{"formula": "CoNi", "sg": "R3̄m, #166", "xc": "PBEsol", "unit cell volume (hexagonal axes) [Å³]": 62.16, "number of atoms in the cell": 6, "volume per atom [Å³]": 10.36}
{"formula": "YCuTe2", "sg": "P3m1", "xc": "HSE06", "unit cell volume [Å³]": 114.1, "number of atoms in the cell": 4}
{"formula": "CsZnAuSe2", "sg": "Cmme", "xc": "r2SCAN+rVV10", "unit cell volume (Z = 4) [Å³]": 563.2}
{"formula": "GaRh₂Ti", "sg": "Fm3̄m, #225", "xc": "rSCAN", "volume of the unit cell [Å³]": 225.7, "number of atoms in the cell": 16}
{"formula": "BaCuScSe₃", "sg": "P2₁/m, #11", "xc": "r2SCAN", "cell volume [Å³]": 302.2, "number of formula units Z": 2}
{"formula": "NaO₃Sb", "sg": "Cmcm, #63", "xc": "r2SCAN", "volume of the unit cell (20 atoms) [Å³]": 235.6}
{"formula": "Ba10Ag9Te15", "sg": "Cm", "xc": "r2SCAN", "volume of the conventional unit cell [Å³]": 2435, "number of formula units Z": 2}
{"formula": "AlAsGa₅N₅", "sg": "P3m1, #156", "xc": "r2SCAN+rVV10", "unit cell volume (12 atoms) [Å³]": 153.8}
{"formula": "FNa₂O₂Rh", "sg": "P3̄m1, #164", "xc": "optB88-vdW", "unit cell volume [Å³]": 68.93, "number of formula units Z": 1}
{"formula": "B₃Ba₄LiN₆", "sg": "Im3̄m, #229", "xc": "SCAN", "cell volume V [Å³]": 482.0, "number of formula units Z": 2, "volume per atom [Å³]": 17.22}
{"formula": "Ga₃In₂N₅", "sg": "R3̄m, #166", "xc": "PBEsol", "cell volume (hexagonal axes) [Å³]": 320.2, "number of atoms in the cell": 30, "volume per atom [Å³]": 10.67}
{"formula": "CdPb₂Se₂Te", "sg": "C2, #5", "xc": "MS-PBEl", "cell volume [Å³]": 351.0, "number of atoms in the cell": 12}
{"formula": "Pd₄SnU", "sg": "F4̄3m, #216", "xc": "r2SCAN", "remark": "doubtful", "conventional cell volume [Å³]": 436.3, "number of atoms in the cell": 24, "volume per atom [Å³]": 18.18}
{"formula": "Ni₂PdRh₂", "sg": "Immm, #71", "xc": "HSE06", "remark": "doubtful: the cell isn't fully relaxed", "unit cell volume (10 atoms) [Å³]": 135.1}
{"formula": "Rh5Bi8", "sg": "P-1", "xc": "r2SCAN+rVV10", "unit-cell volume (Z = 1) [Å³]": 309.1}
{"formula": "Ge₂HfTi₃", "sg": "Fmm2, #42", "xc": "PBEsol", "unit cell volume [Å³]": 398.0, "number of formula units Z": 4}
{"formula": "Pt₇W", "sg": "Fm3̄m, #225", "xc": "r2SCAN", "conventional cell volume [Å³]": 491.0, "number of formula units Z": 4, "volume per atom [Å³]": 15.34}
{"formula": "RhZr", "sg": "Cmcm, #63", "xc": "PET-OMAD-S (machine-learned potential)", "cell volume (Z = 8) [Å³]": 281.6, "volume per atom [Å³]": 17.60}
{"formula": "Al₂TaW₅", "sg": "P4̄m2, #115", "xc": "mBEEF", "unit cell volume (8 atoms) [Å³]": 121.6, "volume per atom [Å³]": 15.21}
{"formula": "Ag₂Sr", "sg": "Imma, #74", "xc": "PBE", "cell volume V [Å³]": 315.8, "number of atoms in the cell": 12}
{"formula": "Cl₄CsOTa", "sg": "C2, #5", "xc": "r2SCAN", "unit-cell volume [Å³]": 379.9, "number of atoms in the cell": 14, "volume per atom [Å³]": 27.13}
{"formula": "Au₄HfMn", "sg": "P4/mmm, #123", "xc": "PBEsol", "unit cell volume (Z = 1) [Å³]": 102.8}
{"formula": "Mo₂O₆Sr", "sg": "Pbcn, #60", "xc": "r2SCAN", "volume of the unit cell [Å³]": 467.3, "number of atoms in the cell": 36}
{"formula": "F₆NaRe", "sg": "Fm3̄m, #225", "xc": "SevenNet-0 (machine-learned potential)", "volume of the conventional unit cell [Å³]": 616.6, "number of formula units Z": 4}
{"formula": "Ag₂In₃Sn", "sg": "C2/m, #12", "xc": "r2SCAN", "unit-cell volume (Z = 2) [Å³]": 273.8}
{"formula": "AgAl₂LiSe₄", "sg": "I4̄, #82", "xc": "r2SCAN", "unit cell volume [Å³]": 382.4, "number of atoms in the cell": 16}
{"formula": "Co₅Li₃O₁₀", "sg": "C2/m, #12", "xc": "r2SCAN", "unit-cell volume (Z = 2) [Å³]": 320.4}
{"formula": "O₄PbSi", "sg": "I4̄, #82", "xc": "HSE06", "cell volume (Z = 2) [Å³]": 223.0, "volume per atom [Å³]": 18.58}
{"formula": "HfN₂Sr", "sg": "P4/nmm, #129", "xc": "PET-OMat-S (machine-learned potential)", "volume of the conventional unit cell (8 atoms) [Å³]": 135.0}
{"formula": "Cu₃V", "sg": "P6₃/mmc, #194", "xc": "HSE06", "remark": "not the ground state", "cell volume [Å³]": 105.7, "number of atoms in the cell": 8, "volume per atom [Å³]": 13.22}
{"formula": "SnSe5", "sg": "C2/m", "xc": "r2SCAN+D3(BJ)", "unit cell volume (12 atoms) [Å³]": 303.3, "volume per atom [Å³]": 25.27}
{"formula": "Zr3Ti3Ge2P", "sg": "P-62m", "xc": "HSE06", "unit cell volume (Z = 1) [Å³]": 156.0, "volume per atom [Å³]": 17.34}